crystal & symmetry & case & functional & remark & result \\
\hline
columbite-(Mn) (manganese niobate) & - & - & r2SCAN+U & - & mean Bader charge (Mn) 1.63 e; mean Bader charge (Nb) 2.84 e; mean Bader charge (O) -1.22 e \\
MgY2AlN & P4/mmm & neutral Mg-on-Y antisite, 40-atom cell, from the pure elements & PET-OMAD-S (machine-learned potential) & - & formation energy 1.49 eV \\
NiVCaP2 & I-4m2 & - & r2SCAN with spin–orbit coupling & - & spin magnetisation 0.15 T \\
BiLu3O3 & C2/m & - & HSE06 with spin–orbit coupling & - & undoped Seebeck coefficient with scattering by density of states (300 K) 845 μV/K; undoped Seebeck coefficient with scattering by density of states (600 K) 461 μV/K; undoped Seebeck coefficient with scattering by density of states (900 K) 339 μV/K \\
In5MgY6 & Cmmm & - & r2SCAN meta-GGA & - & colour CIELAB (L*) 81; colour CIELAB (a*) 1; colour CIELAB (b*) -1; colour CIELAB (C*) 1 \\
Ca2LaNbO6 & Pc & O vacancy, site 2a at 0.39 0.43 0.19 & r2SCAN with HSE06 band edges & further charges may be stable & unpaired electrons (charge +2) 0.00; unpaired electrons (charge +1) 1; unpaired electrons (charge 0) 0.00 \\
Cd8Pt4Ca3 & Fm-3m & - & r2SCAN meta-GGA & - & states at Fermi level with spin-orbit coupling 0.46 per eV per atom \\
Hg3Rb2Se4 & Ibam & - & r2SCAN and r2SCAN+rVV10 & - & electronic permittivity 5.64; ionic permittivity 20.1; refractive index 2.38; birefringence 0.226; reflectance below the gap 0.166; electronic polarisability 39.5 Å³ per formula unit \\
LiTe & P-1 & - & r2SCAN meta-GGA & - & volume 27.8 Å³ per atom \\
Na3Ce3SnS8 & R-3m & - & r2SCAN+rVV10 & - & electrons per atom (filled shells, Ce 5d) 1.8; electrons per atom (filled shells, Sn 5s) 1.3; band centre from the Fermi level (filled shells, Sn 5s) -8.15 eV; electrons per atom (filled shells, Sn 5p) 1.9 \\
Mg2Sc6CO & Fm-3m & - & r2SCAN meta-GGA & - & shear modulus 54.5 GPa; Young's modulus 135 GPa; Poisson ratio 0.24; density 3.05 g/cm³; hydrostatic bulk modulus 88.0 GPa; universal anisotropy index 1.0 \\
magnesium orthotellurate & R3 & - & r2SCAN meta-GGA & - & elastic constant (C11) 287 GPa; elastic constant (C12) 106 GPa; elastic constant (C13) 79.0 GPa; elastic constant (C33) 263 GPa; elastic constant (C44) 81.8 GPa; elastic constant (C14) 13.2 GPa \\
LiAg3TiS4 & P-43m & - & DFT (PBEsol) & - & hole mass (harmonic mean over directions) 0.643 m_e; shear modulus (Hill average) 14.72 GPa; Young's modulus (Hill average) 39.25 GPa; elastic constant C11 73.19 GPa; elastic constant C12 22.40 GPa; elastic constant C44 10.04 GPa \\
ordered LaIr2As1.5P0.5 & P-4m2 & - & r2SCAN meta-GGA & - & formation energy -0.96 eV per atom \\
ordered In0.6Al0.4P0.4Sb0.6 & R3m & - & MACE-MPA-0 (machine-learned potential) & - & lowest optical phonon at the zone centre (negative if imaginary) 27.70 cm⁻¹ \\
AgCuZnSiTe4 & I-4 & (110) surface & r2SCAN+rVV10 & - & surface energy 0.59 J/m² \\
gadolinium niobate & C2/c & +2% biaxial strain in the (001) plane & DFT (PBEsol) & - & magnetic moment 1.17 μB per atom \\
YHf2Cu4Si4 & Immm & - & r2SCAN meta-GGA & - & interband ε2 (0.5 eV) 37; interband ε2 (0.75 eV) 25; interband ε2 (1 eV) 19; interband ε2 (1.25 eV) 19; interband ε2 (1.5 eV) 19; interband ε2 (2 eV) 24 \\
K2CsI3 & P-3m1 & - & DFT (PBEsol) & - & lowest optical phonon at the zone centre (negative if imaginary) 37.63 cm⁻¹; mean electronic relative permittivity 2.946; long-wavelength refractive index (mean over directions) 1.716; birefringence (extraordinary less ordinary index) 0.009 \\
ScBaRbSi3O9 & P2_1/c & electron self-trapping & r2SCAN meta-GGA & - & trapping energy 0.37 eV; level below conduction band 1.64 eV; distortion energy 1.27 eV \\
Na2MgHf2S6 & C2/m & - & r2SCAN meta-GGA & - & electron density of states mass 1.0 m_e; effective density of conduction states at 300 K 2.7e+19 per cm³; distance to the next conduction band 0.43 eV; hole mass 0.80 m_e; hole density of states mass 2.0 m_e; effective density of valence states at 300 K 7.2e+19 per cm³ \\
ordered In0.5Ga0.5Sb0.25As0.75 & P3m1 & - & PET-OMat-S (machine-learned potential) & - & formation energy -0.21 eV per atom \\
Pd5SiSb & P4/mmm & - & r2SCAN meta-GGA & - & formation energy -0.54 eV per atom \\
Fe3PuB2 & P6/mmm & - & MACE-MPA-0 (machine-learned potential) & - & formation energy -0.34 eV per atom \\